Q: What does PET-OMat-S (machine-learned potential) give for Mg4CoCu3 [P4/mmm]?
A: The unit cell volume (8 atoms) is 120.5 Å³.